Q: What does SevenNet-0 (machine-learned potential) give for Pb₃Se₄Sn in P4/mmm?
A: The volume of the unit cell (8 atoms) is 236.2 Å³ and the volume per atom is 29.53 Å³.